C12H14N2O4SZn (P-1) was studied in r²SCAN+rVV10, where its E_above_hull equals 181 meV atom⁻¹, its cohesive energy per atom equals 4.78 eV/atom and its density equals 1.81 g/cm3.

C14H10MnN6O4 (Cc) was studied in r²SCAN+rVV10 shifted to the HSE06 gap, where its absorption threshold for vertical transitions at α = 1 μm⁻¹ equals 5.08 eV, its calculated offset of the absorption onset above the band gap equals 1.48 eV, its absorption threshold for vertical transitions at α = 10 μm⁻¹ equals 5.31 eV, its direct absorption coefficient at 589 nm equals 0.00 per μm and its ideal solar cell efficiency η (thickness L = 0.5 μm, direct absorption) equals 0.2 %.